{"formula": "TiMoInC", "sg": "P6₃mc", "xc": "HSE03", "calculated bandgap energy [eV]": 0.00}
{"formula": "NiCu", "sg": "C2/m", "xc": "r²SCAN + spin-orbit coupling", "Ni orbital moment for magnetization along the b axis [μB]": 0.040}
{"formula": "SrCoNpO₅", "sg": "C2/c", "xc": "r²SCAN+U", "distance to the convex hull [meV atom⁻¹]": 71, "D_calc [g/cm³]": 6.31}
{"formula": "Ta₂Ni₃Al", "sg": "P6₃/mmc", "xc": "r²SCAN", "magnitude of the spin contribution to the tantalum magnetic moment in the presence of SOC [μB]": 0.43, "magnitude of the spin contribution to the nickel magnetic moment in the presence of SOC [μB]": 0.39, "net μ_spin (SOC) [μB per formula unit]": 2.28}
{"formula": "La₃Zn₂Si₄", "sg": "C2/m", "xc": "r²SCAN", "volume-normalized absorption cross section of a small nanosphere in water (400–700 nm) [μm²/μm³]": 16, "volume-normalized absorption cross section of a small nanosphere in water (700–1350 nm) [μm²/μm³]": 5.0}
{"formula": "La6AuSe5", "sg": "C2/m", "xc": "r²SCAN+rVV10", "mean Bader basin volume V_Bader of La [Å³]": 23.4, "mean Bader basin volume V_Bader of Au [Å³]": 37.6, "mean Bader basin volume V_Bader of Se [Å³]": 32.8}
{"formula": "CaAlTaO₅", "sg": "P2₁/c", "xc": "r²SCAN shifted to the HSE06 gap", "b-axis refractive index at 589 nm": 1.90, "refractive index at 589 nm for light polarized at 23° to a": 1.91, "n (λ = 589 nm, E at 52° to c)": 1.91}
{"formula": "La₃TaO₇", "sg": "P1̄", "xc": "r²SCAN", "E_form [eV atom⁻¹]": -3.64}